Calculated properties

According to r²SCAN, orthorhombic ScCoSi (space group Pnma, #62) has a crystallographic density D<sub>x</sub> of 5.03 g cm⁻³, an energy relative to competing phases of -58 meV atom⁻¹, an energy of cohesion of 5.25 eV per atom and a DOS at the Fermi level of 0.32 per eV per atom. At the r²SCAN+rVV10 level, the fcc Rh(111)/trigonal SrMg<sub>2</sub>N<sub>2</sub>(0001) interface shows a minimum distance across the interface d<sub>min</sub> of 2.10 Å and an interface dipole barrier of 2.12 eV.